DFT results

Formula, Symmetry, lab value, Method, ΔEf [eV atom⁻¹]
Nb2NSe2, R-3m, -, r2SCAN+rVV10, -1.08
monoclinic Mo2Na2O7, P21, "Mo2Na2O7 (orthorhombic, Cmce): formation enthalpy -2361 kJ/mol (298 K)", r2SCAN+rVV10, -2.18
tetragonal AlP4Sb3, P-4m2, -, PET-OMAD-S (machine-learned potential), 0.24
hexagonal BSi2Ti6, P-62m, -, PBE, -0.66
rhombohedral AlGaIn2O6, R3, -, PBEsol, -2.03
cubic CsF3Tl, Fm-3m, -, HSE06, -2.30
hexagonal Ga2Pd3Sr, P6/mmm, -, r2SCAN, -0.81
Al4Sb3As, P-43m, -, PET-OMAD-S (machine-learned potential), -0.18